{"formula": "(001) Ba₃Er₂O₅Cl₂ surface", "sg": "I4/mmm, No. 139", "xc": "HSE06, with the vacuum from r²SCAN", "remark": "4f levels left out", "surface electron affinity by HSE06 [eV]": 1.26, "surface ionisation energy by HSE06 at the most stable face [eV]": 6.47}